CrB2O3F2 in C2/m | r2SCAN+rVV10 | mass density: 3.48 g cm⁻³ | ΔE vs. competing phases: 68 meV atom⁻¹ | cohesive energy: 5.94 eV per atom
PtAlCu2 in I-4m2 | DFT (PBE) | ΔHf: -0.5 eV per atom